Within r2SCAN meta-GGA, MnFeN₂ (#160) is found to have a volume of the unit cell (hexagonal axes, Z = 3) of 129.6 Å³ and a volume per atom of 10.80 Å³.